{"formula": "Ag2HgSnSeS3", "sg": "No. 8", "xc": "r²SCAN", "formation energy [eV/atom]": -0.30}
{"formula": "La3BO3N2", "sg": "No. 62", "xc": "r²SCAN", "energy above hull [meV/atom]": 7, "cohesive energy [eV/atom]": 6.74, "density [g/cm³]": 6.43}